First-principles data

Within evGW0@r²SCAN, K2HgTe2 in I4/mmm is found to have a strong-absorption onset (α = 10 μm⁻¹) of 4.671 eV, a reflectance at 589 nm of 10.72 %, a 589 nm refractive index of 1.973, an optical constant k at λ = 589 nm of 0.000, a 193 nm refractive index of 1.388 and an optical constant k at λ = 193 nm of 1.421.

K3Sr2USe6 in C2/m was studied in r²SCAN+rVV10, where its calculated minimum vertical gap between the valence and conduction bands equals 1.42 eV and its calculated band-gap energy (incl. SOC) equals 1.21 eV.

Sr2Pt4In3Ge in P-4m2 was studied in r2SCAN meta-GGA, where its lightness in the CIE L*a*b* color space equals 83, its CIELAB a* equals 0.00, its CIELAB yellow-blue coordinate b* equals 11 and its C* (CIELAB color) equals 11.

Within r²SCAN+rVV10, C5H9N2O8Tm in C2221 (remark: 4f levels left out) is found to have an E_above_hull of 122 meV atom⁻¹ and a density ρ of 2.65 g/cc.